TlSe-type In$_{0.5}$Ga$_{0.5}$Te, (100)-plane biaxial strain: -3%, cell clamped out of plane / r2SCAN / mean nearest-neighbour distance: 2.800 Å / min. Te–1NN distance: 2.636 Å / maximum first-shell Te–neighbour separation r$_{max}$: 2.636 Å
Ge$_2$Rh$_4$Y (Pnma) / r2SCAN / elastic constant C$_{44}$: 97.7 GPa / elastic constant C$_{55}$: 46.4 GPa / elastic constant C$_{66}$: 69.5 GPa
CY$_2$ (P$\bar{3}$m1) / HSE06 / N(E) within ~0.2 eV of E$_F$: 0.681 states/eV per atom / avg. Fermi velocity v$_F$: 2.497 10⁵ m/s
BaMg2Ge2 (I4/mmm), electrons / r2SCAN + spin-orbit coupling (remark: The undoped crystal's own electrons and holes change the coefficient by 10 μV/K or more up to 10²¹ per cm³ at 300 K, up to 10²¹ at 600 K and up to 10²¹ at 900 K, and the second set's often at heavier doping and lower temperature too. Those values hang on the overlap, and on giving electrons and holes the same relaxation time. r2SCAN can close a real gap. HSE06 gives these bands no gap) / highest power factor normalised by the relaxation time at 300 K: 12 ×10¹⁰ W/(m K² s) / highest power factor normalised by the relaxation time at 600 K: 37 ×10¹⁰ W/(m K² s) / highest power factor normalised by the relaxation time at 900 K: 55 ×10¹⁰ W/(m K² s)
ZnC$_8$O$_4$F$_4$·4H$_2$O (P$\bar{1}$) / r2SCAN+rVV10 and r2SCAN / electron–LO-phonon coupling constant α$_e$: 6.16 / Fröhlich coupling constant α for holes: 9.71 / average LO phonon energy: 59 meV
HoGa (Cmcm) / r2SCAN / shear modulus: 49.5 GPa / Young modulus: 122 GPa / Poisson coefficient: 0.23 / theoretical density: 8.38 g/cc / modulus of hydrostatic compression: 75.2 GPa / universal elastic anisotropy index: 0.37
AsLiO$_2$ (P2$_1$/c) / r2SCAN+rVV10 / electron effective mass along an axis tilted 2 degrees from [10$\bar{1}$]: 1.2 m0 / electron effective mass along an axis tilted 11 degrees from [101]: 1.8 m0
AgMg2AlS4 (I-42m) / r2SCAN (remark: signs depend on the cell's orientation) / e$_{14}$: -0.29 C/m² / e$_{36}$: -0.23 C/m²
BeCu$_2$S$_2$Se$_2$Si (Pm), 2/2 superlattice / r2SCAN / theoretical density: 4.416 g/cc / mean nearest-neighbour distance: 2.199 Å / lattice constant a: 7.332 Å / b-axis length: 3.653 Å / unit-cell parameter c: 10.85 Å / conventional-cell β: 90.18 degrees
BCu2GaSe4 (No. 82), free holes / HSE06 + spin-orbit coupling / Seebeck coefficient α for a doping density of 1e+18/cm³ at 600 K: 615 μV/K / Seebeck coefficient α for a doping density of 1e+19/cm³ at 600 K: 419 μV/K / Seebeck coefficient α for a doping density of 1e+20/cm³ at 600 K: 237 μV/K / Seebeck coefficient α for a doping density of 1e+21/cm³ at 600 K: 106 μV/K
BaCaC2O6 (P21/m), (010) surface, 7.8 Å film / r2SCAN / surface IP: 5.78 eV
C$_2$IrY (Amm2) / r2SCAN / calculated band gap: 0.00 eV
Ca$_3$O$_6$W (001) (P2$_1$/c) / G₀W₀@r2SCAN, with the vacuum from r2SCAN (remark: from the mean of two faces 1.0 eV apart; about 0.8 eV more on a face of like energy) / surface electron affinity from one-shot GW: 1.65 eV / surface ionisation potential of the most stable crystal face from one-shot GW: 6.94 eV
Br$_8$Li$_5$Mn (Cmmm) / r2SCAN+U / m$_h$* along b: 9.4 m0 / c-axis hole mass m$_h$,c: 12 m0 / effective hole mass parallel to a: 19 m0
Ca$_2$GaO$_6$Ru (P2$_1$/c), Mössbauer signal from 99Ru nuclei / r2SCAN / ruthenium isomer shift referenced to metallic ruthenium: 0.03 mm/s / eQV_zz(Ru): -0.06 mm/s / main component V$_{zz}$ of the EFG tensor at Ru: -0.82 ×10²¹ V/m²
La$_2$MgSe$_6$Si (R$\bar{3}$) / PBEsol+D3 / ΔE$_f$: -1.31 eV atom⁻¹
DyPdSn (Pnma) / r2SCAN / Dy 5d PDOS per atom integrated over occupied states: 2.0 / Dy 5d-band center vs. E$_F$ (occupied states): -2.37 eV / Pd 4d PDOS per atom integrated over occupied states: 9.3 / Pd 4d-band center vs. E$_F$ (occupied states): -3.37 eV / Sn 5s PDOS per atom integrated over occupied states: 1.3 / Sn 5s-band center vs. E$_F$ (occupied states): -7.83 eV
a-Si$_{0.19}$La$_{0.11}$Te$_{0.7}$O$_x$ / r2SCAN+rVV10 (remark: a learned potential made the glass) / density (d): 5.104 g/cc / Young modulus: 48.1 GPa / avg. CN of cations: 4.48 / avg. bond length: 2.026 Å / formation energy per atom (E$_{form}$): -1.71 eV atom⁻¹
MoPt$_6$Ti (P4/mmm) / HISS / N(E) within ~0.2 eV of E$_F$: 0.342 states/eV per atom / spin polarization near the Fermi level: 64.42 % / largest local magnetic moment (spin contribution): 1.901 μ_B
Cu2InAlTe4 (I-4), Cu on In's site, in the growth that favours it most / r2SCAN+rVV10 with HSE06 band edges / formation energy with the Fermi level at midgap: 0.09 eV
Co$_4$La$_2$Mg (Cmmm) / r2SCAN (remark: the magnetic order is undecided) / max. atomic moment: 1.90 μ_B / magnetization: 0.53 T / absolute spin polarisation at the Fermi level: 41 % / lowest energy among non-FM spin configurations, referenced to FM: 0.0 meV per magnetic atom
CuPd$_8$Pt$_2$ (C2/m) / r2SCAN / Pt local moment: 0.26 μ_B / Cu local moment: 0.03 μ_B
Rb3NaPbO4 (P21/c) / r2SCAN shifted to the HSE06 gap / static refractive index n(0): 1.78 / electronic dielectric constant: 3.16 / 589 nm refractive index: 1.85 / long-wavelength refractive-index anisotropy: 0.020 / birefringence Δn at 589 nm: 0.024 / V-number: 12
ordered W$_{0.75}$Mo$_{0.25}$S$_2$ (0001) (P$\bar{6}$m2), top layer S, then W, S, S, W, S, S and W, from the bulk band edges / r2SCAN+rVV10 / surface IP: 5.31 eV
amorphous Al67Si24Zr9 oxynitride with 35% N / r2SCAN (remark: a learned potential made the glass) / static relative permittivity ε$_r$: 9.338
N$_4$O$_2$Zr$_9$ (001) (C2/m) / r2SCAN / specific surface energy: 1.90 J m-2
CdZnTe2 (R3m), electrons / HSE06 + spin-orbit coupling / Seebeck coefficient α for a doping density of 1e+18/cm³ at 300 K: -218 μV/K / Seebeck coefficient α for a doping density of 1e+19/cm³ at 300 K: -74 μV/K / Seebeck coefficient α for a doping density of 1e+20/cm³ at 300 K: -22 μV/K
BiCrO$_6$Sb (P4$_2$nm), absolute temperature 300 K / r2SCAN+U / lattice thermal conductivity κ$_L$: 8.7 W m⁻¹ K⁻¹ / isotope-pure lattice thermal conductivity (LTC): 8.7 W m⁻¹ K⁻¹ / polycrystalline lattice thermal conductivity (100 nm grain size): 5.2 W m⁻¹ K⁻¹ / thermal diffusivity of the lattice: 3.3 mm²/s / isochoric heat capacity Cv: 2.63 MJ/(m³ K) / specific-heat-weighted anharmonic phonon linewidth in percent of frequency: 1.4
BiNO$_4$ (Pcca) / r2SCAN shifted to the HSE06 gap + spin-orbit coupling / direct absorption onset at α = 1 μm⁻¹: 3.66 eV / calculated absorption threshold measured from the band-gap energy: 0.16 eV / direct absorption onset at α = 10 μm⁻¹: 4.14 eV / direct absorption coefficient at 589 nm: 0.00 per μm / ideal solar cell efficiency η (thickness L = 0.5 μm, direct absorption): 0.7 %
Be$_4$CdTe$_5$ (1110) (I$\bar{4}$m2), top layer Te, then CdBe$_4$Te$_3$ / r2SCAN+rVV10 / lowest empty surface level below the bottom of the conduction band: 0.23 eV / scalar surface stress ½ Tr f (positive if tensile): 0.4 N/m
BeLi$_2$Si (F$\bar{4}$3m) / WC / calculated lowest direct band-gap energy E$_{dir}$: 1.033 eV
CuNb4S8 (P63/mmc) / r2SCAN / real part of the dielectric function at 633 nm: 11 / imaginary part of the dielectric function at 633 nm: 2.1